{"compound": "FeNb3Se6", "space_group": "P6322", "method": "r2SCAN", "cell volume per atom [Å3/atom]": 20.4}